Compound, Symmetry, Functional, Result
Al2V4O9, P-3c1, HSE, unit-cell volume 286.2 Å³; number of atoms in the cell 30; volume per atom 9.540 Å³
GaAlB2N4, P3m1, DFT-LDA, unit-cell volume (8 atoms) 65.29 Å³; volume per atom 8.161 Å³
Sc3Al2InN6, P31m, GGA-PBEsol, unit-cell volume 155.3 Å³; number of formula units Z 1
Ba2Bi2O7, Imma, GGA-PBEsol, unit-cell volume (Z = 4) 718.0 Å³